Simulation summary

[strained cells' stresses (r2SCAN+rVV10)] RbSn3As3 (space group Pnma): AMSET input longitudinal modulus = 47 GPa
[DFT (LDA)] Ba2TiPtO6 (space group Fm-3m): lowest Γ-point phonon frequency excluding acoustic modes (imaginary reported as negative) = 134.9 1/cm
[DFT (r2SCAN)] Mg16MnAl12 (space group Cm): elastic constant C46 = 0.5 GPa
[r2SCAN+rVV10] Y3SiTe2 (space group Immm), (011) slab, terminated by half a layer of Te over Y: mean specific surface energy = 1.04 J/m^2, isotropic part of the mean tensile surface stress = 0.7 N/m
[DFT (r2SCAN)] rocksalt indium monoarsenide (space group Fm-3m): magnetization M = 0.00 μ_B/atom
[PET-OMat-S (machine-learned potential)] Sc3Ir2Sn (space group P4/mmm): bulk elastic modulus = 101 GPa
[DFT (r2SCAN)] CaAgPdF6 (space group C2/c): n(Ag 4d) per atom summed over filled states = 9.8, centre of gravity of the occupied Ag 4d states with respect to the top of the valence band = -1.34 eV, n(Pd 4d) per atom summed over filled states = 8.0, centre of gravity of the occupied Pd 4d states with respect to the top of the valence band = -3.44 eV, n(F 2p) per atom summed over filled states = 5.7, centre of gravity of the occupied F 2p states with respect to the top of the valence band = -4.49 eV
[r2SCAN+U] TiIrF5 (space group P4/mmm): maximum magnetic moment on an individual atom = 0.47 μB, saturation magnetisation μ_0M_s = 0.00 T, absolute DOS spin polarization at EF = 0.00 %, ferromagnetic stabilization energy relative to the lowest competing magnetic order = -5 meV per magnetic atom